First-principles data

PBEsol predicts that NpP (Fm-3m) has a cell volume V (8 atoms) of 166.7 Å³. mBEEF gives rhombohedral potassium lithium gold arsenide KLiAuAs (R3m, no. 160) a conventional cell volume (hexagonal axes) of 299.7 Å³ and a number of formula units Z of 3. HSE06 gives monoclinic rubidium copper silver phosphide Rb<sub>4</sub>CuAgP<sub>2</sub> (Cm, no. 8) a unit cell volume (48 atoms) of 1485 Å³. r2SCAN gives monoclinic sodium scandium titanium oxide Na<sub>2</sub>ScTiO<sub>4</sub> (P2/m, no. 10) a cell volume (8 atoms) of 89.51 Å³. PBEsol predicts that rhombohedral Hg<sub>3</sub>Cu<sub>6</sub>As<sub>4</sub>S<sub>12</sub> (R3, no. 146) has a unit cell volume (hexagonal axes, 75 atoms) of 1488 Å³ and a volume per atom of 19.84 Å³. PET-MAD-S 1.6+D3(BJ) (machine-learned potential) predicts that monoclinic K<sub>2</sub>H<sub>2</sub>TeS (Cm, no. 8) has a unit cell volume (12 atoms) of 291.4 Å³ and a volume per atom of 24.28 Å³. r2SCAN+rVV10 gives Sr2HfSe4 (Pbam) a cell volume V (Z = 2) of 390.3 Å³. HSEsol predicts that CdAlSiAs3 (Cc) has a unit cell volume (Z = 4) of 554.6 Å³. r2SCAN+rVV10 gives GeSb2S4 (R3m) a unit cell volume (hexagonal axes) of 489.5 Å³ and a number of formula units Z of 3. PBEsol gives tetragonal Ti-Ru-Ag-Al compound TiRuAgAl (I-4m2, no. 119) a volume of the conventional unit cell (8 atoms) of 118.6 Å³. PBEsol gives In4PAsSb2 (C2) a volume of the conventional unit cell of 487.6 Å³ and a number of formula units Z of 2. PBEsol predicts that orthorhombic strontium hafnium oxide SrHfO<sub>3</sub> (Cmcm, no. 63) has a volume of the unit cell (40 atoms) of 540.5 Å³.